DFT results

| Compound | Symmetry | Method | Result |
|---|---|---|---|
| TaMo₃Ir₂Co₂ | Fmm2 | r2SCAN | conventional cell volume (Z = 4) 450.5 Å³; volume per atom 14.08 Å³ |
| zinc-blende AgI | - | HSEsol | conventional cell volume (8 atoms) 274.1 Å³ |
| Rh4PtAl5 | P4/mmm | N12 | unit cell volume (10 atoms) 133.9 Å³; volume per atom 13.39 Å³ |
| Ca4Pt4Si3Ge | R3 | HSE06 | cell volume (hexagonal axes) 779.4 Å³; number of formula units Z 3 |